Calculated properties

orthorhombic Ti3Ru (Cmcm) was studied in BEEF-vdW, where its volume of the unit cell equals 251.8 Å³ and its number of atoms in the cell equals 16. orthorhombic AlBNSb (Pmm2) was studied in PET-OMat-S (machine-learned potential), where its volume of the unit cell (4 atoms) equals 60.19 Å³. Within r2SCAN, orthorhombic Sc8Ru2Ag (Imm2) is found to have a volume of the unit cell of 456.5 Å³ and a number of formula units Z of 2. Within r2SCAN, monoclinic Pd2NiTe6 (C2/m) is found to have a volume of the unit cell (Z = 2) of 481.6 Å³. tetragonal ScNbO4 (scandium niobate) (P-4m2) was studied in MACE-MPA-0+D3(BJ) (machine-learned potential), where its volume of the unit cell equals 63.80 Å³ and its number of atoms in the cell equals 6. Within SevenNet-0 (machine-learned potential), gamma-titanium aluminide is found to have a volume of the unit cell of 32.44 Å³ and a number of formula units Z of 1. Within HSE06, cubic Mg3Te2Cl2 (I2_13) is found to have a volume of the unit cell (28 atoms) of 704.7 Å³. Hf5Sb4 (I4/m) was studied in r2SCAN, where its volume of the unit cell (18 atoms) equals 454.7 Å³ and its volume per atom equals 25.26 Å³. rhombohedral TiMo (R-3m) was studied in PBE, where its volume of the unit cell (hexagonal axes) equals 97.68 Å³ and its number of formula units Z equals 3. Within rev-vdW-DF2, orthorhombic PtSeI (Pmmn) is found to have a volume of the unit cell (Z = 2) of 161.1 Å³ and a volume per atom of 26.85 Å³. HfRhGa2 (Cmcm) was studied in r2SCAN, where its volume of the unit cell (Z = 4) equals 258.7 Å³ and its volume per atom equals 16.17 Å³. BAlAsSb (P3m1) was studied in PBE+D4, where its volume of the unit cell (4 atoms) equals 82.21 Å³. Within PBEsol, CoPdSbAs (Pmm2) is found to have a volume of the unit cell of 133.2 Å³ and a number of formula units Z of 2. Within PBEsol, orthorhombic V3GeC (Cmcm) is found to have a volume of the unit cell (20 atoms) of 233.8 Å³ and a volume per atom of 11.69 Å³. Hg5Se2Te3 (C2) was studied in PET-OMat-S+D3(BJ) (machine-learned potential), where its volume of the unit cell equals 656.1 Å³, its number of formula units Z equals 2 and its volume per atom equals 32.81 Å³. Within PBE0, OsTe2 (Pa-3) is found to have a volume of the unit cell (Z = 4) of 262.1 Å³. cubic Cu5Al (F-43m) was studied in WC, where its volume of the unit cell equals 301.6 Å³ and its number of formula units Z equals 4. Within r2SCAN, orthorhombic B2O3 (boron oxide) (Fdd2) is found to have a volume of the unit cell of 429.2 Å³ and a number of atoms in the cell of 40. orthorhombic Cu7O8 (Immm) was studied in r2SCAN, where its volume of the unit cell equals 364.8 Å³ and its number of formula units Z equals 2. hexagonal CuF (copper(I) fluoride) (P6_3/mmc) was studied in PBE, where its volume of the unit cell (Z = 2) equals 59.36 Å³. cubic MgTiCuZn (F-43m) was studied in WC, where its volume of the unit cell equals 236.8 Å³ and its number of formula units Z equals 4. Within PBEsol, AgGaC4P2N2 (Cmm2) is found to have a volume of the unit cell of 538.1 Å³ and a number of formula units Z of 2. Within SevenNet-l3i5 (machine-learned potential), rhombohedral Ti2Co3Zn (R-3m) is found to have a volume of the unit cell (hexagonal axes, 18 atoms) of 231.6 Å³. Within MACE-MPA-0 (machine-learned potential), tetragonal Pb2FeTaO6 (lead iron tantalate) (P4/mmm) (remark: not the ground state) is found to have a volume of the unit cell of 132.8 Å³ and a number of atoms in the cell of 10. tetragonal PbTiO3 (lead titanate) (P4mm) was studied in LDA, where its volume of the unit cell (Z = 1) equals 60.25 Å³. monoclinic C2H10BN (P2_1/c) was studied in rVV10, where its volume of the unit cell equals 450.6 Å³ and its number of atoms in the cell equals 56. orthorhombic BeAg2GeTe4 (Fmm2) was studied in BEEF-vdW, where its volume of the unit cell equals 969.7 Å³ and its number of formula units Z equals 4. orthorhombic Pb2Sn4MgCdTe8 (Fmmm) was studied in r2SCAN, where its volume of the unit cell equals 2028 Å³ and its number of formula units Z equals 4. In3Ga3N2As4 (P3m1) was studied in PBEsol, where its volume of the unit cell (12 atoms) equals 251.0 Å³. Within PBEsol, hexagonal Sr3CoC3N3 (P6_3/m) is found to have a volume of the unit cell (20 atoms) of 343.7 Å³. Within r2SCAN, orthorhombic Sr3Y2P4 (Pnnm) is found to have a volume of the unit cell (Z = 2) of 518.0 Å³ and a volume per atom of 28.78 Å³. trigonal Hg5ZnSTe5 (P3m1) was studied in PET-OMAD-S (machine-learned potential), where its volume of the unit cell equals 382.9 Å³ and its number of formula units Z equals 1.